First-principles data

Within HSE06 with spin–orbit coupling, free holes in InOF [Fddd, orthorhombic] is found to have a thermoelectric power (TEP) at 900 K with doping of 1e+18 per cubic centimetre of 761 μV/K, a thermoelectric power (TEP) at 900 K with doping of 1e+19 per cubic centimetre of 563 μV/K, a thermoelectric power (TEP) at 900 K with doping of 1e+20 per cubic centimetre of 370 μV/K and a thermoelectric power (TEP) at 900 K with doping of 1e+21 per cubic centimetre of 198 μV/K.

Within r2SCAN with spin–orbit coupling, n-type carriers in CaAl12Si4O27 [P-3, trigonal] is found to have a thermoelectric power (TEP) at 900 K with doping of 1e+18 per cubic centimetre of -530 μV/K, a thermoelectric power (TEP) at 900 K with doping of 1e+19 per cubic centimetre of -333 μV/K, a thermoelectric power (TEP) at 900 K with doping of 1e+20 per cubic centimetre of -150 μV/K and a thermoelectric power (TEP) at 900 K with doping of 1e+21 per cubic centimetre of -29 μV/K.

Electrons in LaAlTeO6 [P-31c] was studied in HSE06 with spin–orbit coupling, where its thermoelectric power (TEP) at 900 K with doping of 1e+18 per cubic centimetre equals -596 μV/K, its thermoelectric power (TEP) at 900 K with doping of 1e+19 per cubic centimetre equals -398 μV/K, its thermoelectric power (TEP) at 900 K with doping of 1e+20 per cubic centimetre equals -212 μV/K and its thermoelectric power (TEP) at 900 K with doping of 1e+21 per cubic centimetre equals -86 μV/K.

Within r2SCAN with spin–orbit coupling, n-type carriers in perovskite CaZrS3 is found to have a thermoelectric power (TEP) at 900 K with doping of 1e+18 per cubic centimetre of -726 μV/K, a thermoelectric power (TEP) at 900 K with doping of 1e+19 per cubic centimetre of -528 μV/K, a thermoelectric power (TEP) at 900 K with doping of 1e+20 per cubic centimetre of -331 μV/K and a thermoelectric power (TEP) at 900 K with doping of 1e+21 per cubic centimetre of -139 μV/K.

Within r2SCAN with spin–orbit coupling, n-type carriers in HoBi2O4Br [P4/mmm, tetragonal] is found to have a thermoelectric power (TEP) at 900 K with doping of 1e+18 per cubic centimetre of -487 μV/K, a thermoelectric power (TEP) at 900 K with doping of 1e+19 per cubic centimetre of -292 μV/K and a thermoelectric power (TEP) at 900 K with doping of 1e+20 per cubic centimetre of -122 μV/K.

Holes in Cu2BeSiS4 [I-42m] was studied in r2SCAN with spin–orbit coupling, where its thermoelectric power (TEP) at 900 K with doping of 1e+18 per cubic centimetre equals 754 μV/K, its thermoelectric power (TEP) at 900 K with doping of 1e+19 per cubic centimetre equals 556 μV/K, its thermoelectric power (TEP) at 900 K with doping of 1e+20 per cubic centimetre equals 361 μV/K and its thermoelectric power (TEP) at 900 K with doping of 1e+21 per cubic centimetre equals 188 μV/K.

Free holes in Li2ZnGeS4 [Pc, monoclinic] was studied in HSE06 with spin–orbit coupling, where its thermoelectric power (TEP) at 900 K with doping of 1e+18 per cubic centimetre equals 740 μV/K, its thermoelectric power (TEP) at 900 K with doping of 1e+19 per cubic centimetre equals 542 μV/K, its thermoelectric power (TEP) at 900 K with doping of 1e+20 per cubic centimetre equals 347 μV/K and its thermoelectric power (TEP) at 900 K with doping of 1e+21 per cubic centimetre equals 166 μV/K.

N-type carriers in SrHfGeO5 [C2/c, monoclinic] was studied in HSE06 with spin–orbit coupling, where its thermoelectric power (TEP) at 900 K with doping of 1e+18 per cubic centimetre equals -532 μV/K, its thermoelectric power (TEP) at 900 K with doping of 1e+19 per cubic centimetre equals -336 μV/K and its thermoelectric power (TEP) at 900 K with doping of 1e+20 per cubic centimetre equals -155 μV/K.

Within HSE06 with spin–orbit coupling, electrons in BaZnOTe [P63mc] is found to have a thermoelectric power (TEP) at 900 K with doping of 1e+18 per cubic centimetre of -566 μV/K, a thermoelectric power (TEP) at 900 K with doping of 1e+19 per cubic centimetre of -372 μV/K, a thermoelectric power (TEP) at 900 K with doping of 1e+20 per cubic centimetre of -206 μV/K and a thermoelectric power (TEP) at 900 K with doping of 1e+21 per cubic centimetre of -100 μV/K.

Within r2SCAN with spin–orbit coupling, holes in NbO2 [I41/a] (remark: The undoped crystal's own electrons and holes change the coefficient by 10 μV/K or more up to 10¹⁹ per cm³ at 600 K and up to 10²⁰ at 900 K, and the second set's often at heavier doping and lower temperature too. Those values, of which some even have their sign reversed, hang on the gap, and on giving electrons and holes the same relaxation time. r2SCAN usually makes a gap too narrow. HSE06 gives these bands a gap of 1.27 eV) is found to have a thermoelectric power (TEP) at 900 K with doping of 1e+18 per cubic centimetre of -280 μV/K, a thermoelectric power (TEP) at 900 K with doping of 1e+19 per cubic centimetre of -254 μV/K, a thermoelectric power (TEP) at 900 K with doping of 1e+20 per cubic centimetre of 110 μV/K and a thermoelectric power (TEP) at 900 K with doping of 1e+21 per cubic centimetre of 238 μV/K.

Within HSE06 with spin–orbit coupling, n-type carriers in MgZn7Se8 [F-43m, cubic] is found to have a thermoelectric power (TEP) at 900 K with doping of 1e+18 per cubic centimetre of -391 μV/K, a thermoelectric power (TEP) at 900 K with doping of 1e+19 per cubic centimetre of -203 μV/K and a thermoelectric power (TEP) at 900 K with doping of 1e+20 per cubic centimetre of -69 μV/K.

Within r2SCAN with spin–orbit coupling, n-type carriers in Ba2LuBiO6 [R-3, rhombohedral] is found to have a thermoelectric power (TEP) at 900 K with doping of 1e+18 per cubic centimetre of -563 μV/K, a thermoelectric power (TEP) at 900 K with doping of 1e+19 per cubic centimetre of -369 μV/K, a thermoelectric power (TEP) at 900 K with doping of 1e+20 per cubic centimetre of -206 μV/K and a thermoelectric power (TEP) at 900 K with doping of 1e+21 per cubic centimetre of -98 μV/K.